Task: estimate the DFT-r2SCAN result for Hf4Nb2Ga3C3 (space group C2/c, No. 15).
Answer: cell volume V (48 atoms) 744.5 Å³

Task: estimate the DFT-HSE06 result for Hf4PdHg (space group P4/mmm, No. 123).
Answer: volume of the conventional unit cell (6 atoms) 123.9 Å³

Q: What does DFT (LDA) give for SrNi2Sb2 (space group P-3m1, No. 164)?
A: The volume of the unit cell (5 atoms) is 110.8 Å³.

Q: What does DFT-HSE06 give for Gd2ZrO5 (space group P21/c)?
A: The unit-cell volume is 442.2 Å³ and the number of atoms in the cell is 32.

Q: What does PET-OMat-S (machine-learned potential) give for CrFeAlSb (space group P21, No. 4)?
A: The cell volume V is 120.5 Å³ and the number of formula units Z is 2.

Task: estimate the DFT-r2SCAN result for Gd4CON2 (space group R-3m, No. 166).
Answer: cell volume V (hexagonal axes) 379.2 Å³, number of formula units Z 3 and volume per atom 15.80 Å³

Task: estimate the r2SCAN+D4 result for Y2SiTe4 (space group R-3m, No. 166).
Answer: cell volume (hexagonal axes, Z = 3) 679.6 Å³

Task: estimate the DFT-HSE06 result for RbAgGaF6 (space group C2, No. 5).
Answer: volume of the unit cell 326.1 Å³ and number of formula units Z 2

Q: What does r2SCAN+rVV10 give for KInSn2S6 (space group C2/m, No. 12)?
A: The volume of the conventional unit cell is 971.6 Å³ and the number of formula units Z is 4.

Q: What does DFT-r2SCAN give for Rh2FeGa (space group Fm-3m)?
A: The cell volume V is 214.6 Å³ and the number of atoms in the cell is 16.

Task: estimate the DFT (LDA) result for half-Heusler TaRuSb.
Answer: conventional cell volume 223.9 Å³, number of formula units Z 4 and volume per atom 18.66 Å³

Q: What does DFT-r2SCAN give for monoclinic RuP4?
A: The volume of the conventional unit cell (10 atoms) is 163.7 Å³.

Task: estimate the PET-OMAD-S (machine-learned potential) result for TaC (space group P3m1, No. 156).
Answer: unit cell volume 137.6 Å³, number of atoms in the cell 10 and volume per atom 13.76 Å³

Task: estimate the DFT-r2SCAN result for MgZrF6 (space group Fm-3m, No. 225).
Answer: unit cell volume (Z = 4) 508.2 Å³

Q: What does MACE-MPA-0 (machine-learned potential) give for WSi3C4 (space group Amm2, No. 38)?
A: The unit cell volume (Z = 2) is 179.8 Å³.

Task: estimate the r2SCAN+D3(BJ) result for BN (space group F-43m).
Answer: volume of the conventional unit cell 46.69 Å³, number of formula units Z 4 and volume per atom 5.836 Å³